trigonal LiAlP2S6 in P-31c, gap: G0W0 / r2SCAN with the gap of G₀W₀@r2SCAN, with independent particles / largest principal refractive index in the long-wavelength limit 2.46 / WDD single-effective-oscillator energy E_o 7.3 eV